formula & space group & case & functional & remark & result \\
\hline
Mg3InSn2 & C2/c & - & r2SCAN & - & Bader partial charge averaged over Mg sites 1.43 e; Bader partial charge averaged over In sites -1.10 e; Bader partial charge averaged over Sn sites -1.59 e \\
BiSc(BO3)2 & R-3 & antisite Bi on the Sc sublattice, in the growth that favours it most & r²SCAN with HSE06 band edges & further charges may be stable & formation energy for EF in the middle of the band gap 0.47 eV \\
Ag2CdSiTe2Se2 & C2 & (001) facet, outermost layer a half layer of Cd, subsurface Te, from the bulk band edges & HSE06 & - & surface IP 5.69 eV \\
AgMg2InTe4 & I-42m & - & r²SCAN+rVV10 & - & minimum magnesium–tellurium bond distance d_min 2.78 Å; minimum silver–tellurium bond distance d_min 2.79 Å; minimum indium–tellurium bond distance d_min 2.80 Å \\
Ca3Pd6Bi5 & Immm & (123) facet & r2SCAN & - & work function 3.92 eV \\
Pt2Si(112) [I4/mmm]/Pd4Se(100) [P-421c] & - & - & r²SCAN+rVV10 & - & work of separation (WoS) 3.48 J m-2; shortest interatomic distance across the interface 2.27 Å \\
ScMgRhSn & F-43m & - & r²SCAN with the gap of HSE06, with independent particles & - & thin-film extinction coefficient (k) at λ = 365 nm 2.43; Re(ñ) of the film at 365 nm 4.09 \\
Ba2La2CoTe2O12 & R-3 & - & r²SCAN+U & without LO-TO splitting & ω_max(Γ) 715 cm⁻¹ \\
La2MgCu3Ge4 & P-4m2 & - & r2SCAN & - & Bader partial charge averaged over La sites 1.53 e; Bader partial charge averaged over Mg sites 1.55 e; Bader partial charge averaged over Cu sites -0.32 e; Bader partial charge averaged over Ge sites -0.91 e \\
CdCrO4 & Cmcm & - & BSE on r²SCAN & - & linear dichroism in O K-edge XAS 3.36 Mb; redshift of the first oxygen K-edge peak from the conduction band onset by the Bethe-Salpeter equation 2.8 eV \\
Ti2V5W5Cd6 & P4mm & - & r²SCAN, for its lowest face & - & surface energy 0.64 J m-2; Φ 4.06 eV \\
Mg2PbSnSe4 & Pmm2 & - & PBEsol & - & lowest q = 0 optical phonon frequency ν_opt (minus sign if imaginary) 32.90 cm⁻¹ \\
Ru2NiAl & Fm-3m & -1% biaxial strain in the (001) plane & PBEsol & - & atomic volume 12.5 A^3/atom \\
SrLaZn4 & P6/mmm & - & r2SCAN & - & La NQCC (absolute value) 26.5 MHz; highest La NQR frequency 5.68 MHz; EFG Vzz (Zn) 8.10 ×10²¹ V/m²; Zn-site field-gradient asymmetry parameter 0.00; Zn NQCC (absolute value) 23.9 MHz; highest Zn NQR frequency 7.17 MHz \\
Pt(110) [Fm-3m]/BiVO4(11-1) [C2/c] & - & - & r²SCAN+rVV10 with HSE06 band edges & this method failed a lab check: a barrier's change between two metals on one substrate & n-type SBH 1.17 eV; p-type SBH 1.97 eV \\
AgGaSi2As2P2 & P-4 & (110) facet & r2SCAN & - & γ_surf 0.88 J m-2 \\